First-principles data

Q: What does DFT (PBEsol) give for KAlS3 (Cmc21) (on the lattice of KTlS3)?
A: The lowest Γ-point phonon frequency excluding acoustic modes (imaginary reported as negative) is -150.8 cm⁻¹.

Q: What does DFT (PBEsol) give for Cs2AgBiBr6 (Fm-3m, cubic) (under 2 GPa pressure)?
A: The lowest Γ-point phonon frequency excluding acoustic modes (imaginary reported as negative) is -25.64 cm⁻¹.

Task: estimate the HSE12s result for Ni2SnIn (P4/mmm, tetragonal).
Answer: lowest Γ-point phonon frequency excluding acoustic modes (imaginary reported as negative) 68.73 cm⁻¹

Q: What does optPBE-vdW give for Ti3N (Cmmm, orthorhombic)?
A: The lowest Γ-point phonon frequency excluding acoustic modes (imaginary reported as negative) is 167.4 cm⁻¹.